Computed values

crystal & space group & system & functional & result \\
\hline
CaSb2SnO6 & R3 & - & DFT (LDA) & cell volume per atom 14.9 Å³/atom \\
ZnC4O4·2H2O & C2/c & - & DFT-r2SCAN & high-frequency dielectric constant 2.76; lattice contribution to the static dielectric constant 2.88; index of refraction 1.66; double refraction 0.329; below-gap reflectance 0.062; α$_e$ 13.4 Å³ per formula unit \\
TiFe$_3$Ni$_{12}$ & P4/mmm & - & DFT-r2SCAN & mean Bader charge on titanium atoms 1.45 e; mean Bader charge on iron atoms 0.53 e; mean Bader charge on nickel atoms -0.25 e \\
Cs$_2$PbF$_6$ & P$\bar{3}$m1 & at a pressure of 3 GPa & DFT-r2SCAN & cell volume per atom 18.1 Å³/atom \\
Pbcn BiVO4(001) on P63/m Ba4Ta2O9(0001) & - & - & r2SCAN+rVV10 with HSE06 band edges & valence band step from the substrate to the film -2.50 eV; conduction band step from the substrate to the film -4.55 eV \\
γ-NaAsSe2 & Pc & - & r2SCAN+rVV10 & ΔH$_f$ -0.64 eV per atom \\
Ni$_2$Pt$_3$ & R$\bar{3}$m & - & DFT-r2SCAN & Ni 3d PDOS at E$_F$ (states/eV/Ni atom) 0.30; Pt 5d PDOS at E$_F$ (states/eV/Pt atom) 0.46 \\
Cs$_2$NaGdHF$_5$ & I4mm & - & r2SCAN+U, at the ground state's structure & estimated depth of the Ce³⁺ 5d level below the conduction band edge 1.20 eV \\